Computed values

r2SCAN+rVV10 run on Ag2SeBr5 (Cmcm) finished: volume = 28 Å³/atom
DFT-LDA run on SnCuLiMgS4 (I-4), +3% equibiaxial strain in (001) finished: volume = 21 Å³/atom
vdW-DF3-opt1 run on Sr2GeO4 (P21/m), at 4 GPa finished: volume = 15 Å³/atom
HSE run on Cu7LaO12 (Im-3) finished: volume = 10 Å³/atom